First-principles data

When monoclinic Ge₂AsS₂ (C2/m) is calculated with r2SCAN+rVV10, the unit cell volume (Z = 4) is 473.0 Å³ and the volume per atom is 23.65 Å³.

We ran DFT (PBEsol) on rhombohedral bismuth iron oxide (R3c) (remark: not the ground state) and found that its unit cell volume (hexagonal axes) is 345.5 Å³, its number of formula units Z is 6 and its volume per atom is 11.52 Å³.